Compound, Space group, Functional, Remark, Formation energy [eV per atom], expt.
Sr₃Sn₄, Cmcm, DFT-r2SCAN, -, -0.66, -
Ga₇N₃As₃Sb, Imm2, DFT-r2SCAN, -, -0.17, -
Cs₂Au₂HfSe₄, C222, SCAN, -, -1.07, -
KNa₆Au₄, P-6m2, DFT-r2SCAN, -, -0.26, -
NaAcSn₂Br₈, P2/m, r2SCAN+rVV10, -, -1.43, -
MoNbS₄, Pmma, HSE06+D3(BJ), doubtful: it includes the strain energy of another functional's geometry, -1.14, -
Ag₃P₂S₈, P-3m1, r2SCAN+rVV10, -, -0.12, -
HgAs₂, P2₁/c, r2SCAN+rVV10, -, 0.06, -
Li₂SrPbAs₂, P-3m1, DFT-r2SCAN, -, -0.82, -
thallous selenide, P-3m1, r2SCAN+rVV10, -, -0.41, Tl2Se (phase not stated): formation enthalpy = -94.1 kJ/mol (298.15 K)
Ni₃Mn₉O₁₆, P1, r2SCAN+U, -, -1.86, -
Sr₅As₂S₂, R-3m, DFT-r2SCAN, -, -1.73, -
Ge6H22N2O6P2, P21/c, optB86b-vdW, doubtful: it includes the strain energy of another functional's geometry, -0.49, -
YSnF₇, P2₁, DFT-r2SCAN, -, -3.51, -
SrRu₂S₅, I4/mcm, DFT-r2SCAN, -, -0.73, -
TeCl, C2/m, rVV10, -, -0.48, -